First-principles data

Q: What does r2SCAN meta-GGA give for tetragonal V<sub>3</sub>B<sub>4</sub> [P-4m2]?
A: The ΔE<sub>f</sub> is -0.88 eV per atom.
Experimentally, V3B4 (Immm) has a formation enthalpy of -486.6 kJ/mol (298 K).

Task: estimate the r2SCAN meta-GGA result for tetragonal La<sub>2</sub>Pt<sub>3</sub>ZnSi<sub>4</sub> [P-4m2].
Answer: lanthanum 5d occupation number per atom 2.3, centre of gravity of the occupied La 5d states with respect to the Fermi energy -2.88 eV, lanthanum 4f occupation number per atom 0.2, centre of gravity of the occupied La 4f states with respect to the Fermi energy -2.08 eV, platinum 5d occupation number per atom 8.9 and centre of gravity of the occupied Pt 5d states with respect to the Fermi energy -4.25 eV